Computed values

We ran r2SCAN+SOC on positive charge carriers (holes) in trigonal SrCa2O3 (P-3m1) and found that its thermopower at 600 K for a doping level of 1e+18 cm⁻³ is 767 μV/K, its thermopower at 600 K for a doping level of 1e+19 cm⁻³ is 568 μV/K, its thermopower at 600 K for a doping level of 1e+20 cm⁻³ is 372 μV/K and its thermopower at 600 K for a doping level of 1e+21 cm⁻³ is 191 μV/K.